[r2SCAN+rVV10] SeO (C2): volumetric mass density = 4.49 g/cm^3, signed distance to the hull of all other phases (positive above) = 21 meV/atom, atomisation energy per atom = 3.32 eV atom⁻¹
[r2SCAN+rVV10] scandium hafnium nitride (ScHf2N3) (P-3m1): volumetric mass density = 10.75 g/cm^3, signed distance to the hull of all other phases (positive above) = 11 meV/atom, atomisation energy per atom = 7.45 eV atom⁻¹, density of states at the Fermi energy = 0.24 per eV per atom
[r2SCAN+rVV10] amorphous TiO2-Nb2O5 (molar ratio 72.6:27.4) (remark: a learned potential made the glass): gravimetric density = 4.163 g/cm^3, Young's modulus E = 87.765 GPa, avg. CN of cations = 5.568, bond length (mean) = 1.941 Å, formation energy = -3.072 eV atom⁻¹
[r2SCAN meta-GGA] PuPt3 (Pm-3m): volumetric mass density = 19.4 g/cm^3